Calculated properties

formula, symmetry, functional, result
Al2PAs, P1, DFT (PBE), unit cell volume (8 atoms) 177.2 Å³
NbCo4Al, F-43m, vdW-DF, unit cell volume (Z = 4) 304.3 Å³; volume per atom 12.68 Å³
BaYZn2Ge2, P-3m1, AM05, unit cell volume 138.1 Å³; number of formula units Z 1
La3LuO6, Cm, hybrid DFT (HSE06), unit cell volume (Z = 2) 311.0 Å³; volume per atom 15.55 Å³
AlCrO3, R-3, r2SCAN+U, "unit cell volume (hexagonal axes, 30 atoms) 273.6 Å³; volume per atom 9.120 Å³"
Y2SbAs, P4/mmm, MS-PBEl, unit cell volume 109.6 Å³; number of formula units Z 1
Rh7Ge, Pmm2, DFT (PBEsol), unit cell volume (8 atoms) 109.7 Å³
BeWO4, P3_121, r2SCAN+U, unit cell volume (18 atoms) 261.7 Å³; volume per atom 14.54 Å³